DFT results

| Formula | Symmetry | Theory | Remark | Result |
|---|---|---|---|---|
| TaNb4C4 | C2/m | r2SCAN meta-GGA | - | unit cell volume 221.4 Å³; number of formula units Z 2 |
| C15 TiCo2 | Fd-3m | SevenNet-0 (machine-learned potential) | - | conventional cell volume (Z = 8) 294.2 Å³; volume per atom 12.26 Å³ |
| Ca2TiSnO6 | Fm-3m | LAK | - | cell volume V (Z = 4) 496.8 Å³ |
| Pb2HfNbO6 | P4/mmm | DFT (PBEsol) | - | conventional cell volume 135.2 Å³; number of atoms in the cell 10 |
| Ca6Al2C | C2/m | MACE-MPA-0 (machine-learned potential) | - | conventional cell volume 524.6 Å³; number of atoms in the cell 18 |
| CsVW2N6 | I4_1/a | r2SCAN meta-GGA | - | unit-cell volume (Z = 16) 3219 Å³ |
| InGaAlSb3 | P3m1 | DFT (PBEsol) | - | cell volume V (Z = 1) 184.9 Å³ |
| Al5P4Sb | I-4 | r2SCAN meta-GGA | - | cell volume V (20 atoms) 441.2 Å³; volume per atom 22.06 Å³ |
| BaPtSn3 | Pm-3m | r2SCAN meta-GGA | - | unit cell volume 154.0 Å³; number of formula units Z 1; volume per atom 30.80 Å³ |
| Y2MnNi3Ge4 | P-4m2 | r2SCAN meta-GGA | - | volume of the conventional unit cell (10 atoms) 162.6 Å³ |
| AlSi | P2/c | r2SCAN meta-GGA | - | volume of the conventional unit cell 588.8 Å³; number of formula units Z 16 |
| CdZnS2 | P3m1 | DFT (PBE) | - | unit cell volume 92.24 Å³; number of atoms in the cell 4; volume per atom 23.06 Å³ |
| Na6AgCl8 | I4/mmm | r2SCAN meta-GGA | - | volume of the conventional unit cell (30 atoms) 699.0 Å³ |
| SrO2 | Immm | MACE-MPA-0 (machine-learned potential) | - | unit-cell volume 94.16 Å³; number of atoms in the cell 6 |
| MnPtO4 | P21212 | r2SCAN+U | - | cell volume (Z = 2) 120.0 Å³; volume per atom 10.00 Å³ |
| NaBiSe2 | R-3m | DFT (PBEsol) | - | unit cell volume (hexagonal axes) 316.7 Å³; number of atoms in the cell 12 |
| Ti2AuZnSb3 | P4/mbm | r2SCAN+rVV10 | - | volume of the conventional unit cell (28 atoms) 554.4 Å³ |
| Ba3O2 | I4_1md | r2SCAN+rVV10 | - | volume of the conventional unit cell 728.2 Å³; number of formula units Z 4 |
| Ca2PbSnSi2O10 | P2_1/m | r2SCAN meta-GGA | - | cell volume V (Z = 2) 428.2 Å³ |
| MoSi2-type Hf2Cu | - | DFT-LDA | - | cell volume V 105.1 Å³; number of atoms in the cell 6 |
| CuCoAl2 | Fm-3m | r2SCAN meta-GGA | - | unit-cell volume (Z = 4) 193.8 Å³ |
| ZrIrAs | P-6m2 | DFT (PBEsol) | - | unit cell volume 48.87 Å³; number of atoms in the cell 3; volume per atom 16.29 Å³ |
| Li2ZnCl4 | Cmmm | r2SCAN meta-GGA | - | unit cell volume (Z = 2) 267.7 Å³ |
| MgInH5 | Immm | SevenNet-l3i5 (machine-learned potential) | - | unit cell volume (14 atoms) 176.6 Å³; volume per atom 12.61 Å³ |
| Hg2Zn2SeTe3 | P1 | DFT (PBEsol) | - | cell volume V 238.0 Å³; number of formula units Z 1 |
| BaScSn | I4/mmm | r2SCAN+rVV10 | - | unit cell volume 407.2 Å³; number of atoms in the cell 12; volume per atom 33.93 Å³ |
| Ru3Ge4As3 | Im-3m | r2SCAN meta-GGA | - | unit-cell volume 652.0 Å³; number of atoms in the cell 40 |
| Ga2AlB2As5 | Cm | HSE06 hybrid DFT | - | volume of the unit cell (Z = 2) 376.3 Å³; volume per atom 18.82 Å³ |
| RuZn5 | P-62m | DFT (PBEsol) | - | cell volume V (Z = 1) 81.00 Å³ |
| MnCoZn2 | P4/mmm | HSE06 hybrid DFT | doubtful | unit cell volume 55.49 Å³; number of atoms in the cell 4; volume per atom 13.87 Å³ |
| half-Heusler YAuPb | - | DFT (PBE) | - | unit cell volume 321.4 Å³; number of formula units Z 4; volume per atom 26.78 Å³ |
| Pt4AlGa3Ge4 | P-43m | HSE06 hybrid DFT | - | cell volume 211.4 Å³; number of atoms in the cell 12 |